formula; space group; system; functional; remark; result; lab value
Hf2AlB6; P6/mmm; -; DFT-r2SCAN; -; "crystal density 8.77 g/cc; E_compound − E_competing phases 62 meV per atom; cohesive energy of the solid 6.61 eV atom⁻¹; total density of states (TDOS) at EF 0.13 per eV per atom"; -
CdLi2GeSe2Te2; C2; -; DFT-r2SCAN; -; "crystal density 4.511 g/cc; mean nearest-neighbour (NN) spacing 2.526 Å"; -
GaNbGe; Fdd2; -; DFT-r2SCAN; -; "crystal density 8.00 g/cc; E_compound − E_competing phases 26 meV per atom; cohesive energy of the solid 4.72 eV atom⁻¹; total density of states (TDOS) at EF 0.30 per eV per atom"; -
Mn4SiP3; Pm; -; DFT-r2SCAN; -; "crystal density 5.63 g/cc; E_compound − E_competing phases 20 meV per atom; cohesive energy of the solid 3.95 eV atom⁻¹; total density of states (TDOS) at EF 0.43 per eV per atom"; -
Li3N; Pm-3m; +1.5% uniaxial deformation along [001]; DFT-PBEsol; -; "crystal density 0.995 g/cc; mean nearest-neighbour (NN) spacing 1.934 Å; shortest Li–neighbor distance in the first coordination shell 1.927 Å; maximum first-shell Li–neighbour separation r_max 1.957 Å; mean strain normal to the load axis -0.073 %"; unstrained Li3N (phase not stated): density 1.27 g/cm³ (hexagonal)
amorphous Al2O3-HfO2 (36.1 mol% Al2O3, balance HfO2); -; -; r2SCAN+rVV10; a learned potential made the glass; "mass per unit volume 6.662 g/cc; Young's modulus of elasticity 148.996 GPa; mean cation coordination number 5.491; average bond length d_avg 1.974 Å; formation energy E_f -3.478 eV atom⁻¹"; -
Nb2Cr2C3; C2/m; -; DFT-r2SCAN; -; "crystal density 6.94 g/cc; E_compound − E_competing phases -7 meV per atom; cohesive energy of the solid 6.46 eV atom⁻¹; total density of states (TDOS) at EF 0.31 per eV per atom"; -
Fe4Ge3; P-3m1; -; DFT-r2SCAN; -; "crystal density 7.47 g/cc; E_compound − E_competing phases 35 meV per atom; total density of states (TDOS) at EF 0.46 per eV per atom"; -